DFT results

formula	space group	theory	result
GdWC4	Pbam	PBE+U	cell volume V (Z = 4) 264.7 Å³
Lu₂O₃	Ia-3	r²SCAN	cell volume V (Z = 16) 1124 Å³
Be₄TeO₇	P6₃mc	HSEsol	cell volume V 213.4 Å³; number of formula units Z 2
CsLiCdO₂	C2/m	HSE06	cell volume V (20 atoms) 350.2 Å³